First-principles data

* hexagonal AgIn [P6̄m2]: DFT-r2SCAN volume of the unit cell (Z = 1) 41.12 Å³